Calculated properties

ZnCo₂Zr₂ in No. 127 / r2SCAN+rVV10 / magnetic moment: 0.00 μB per formula unit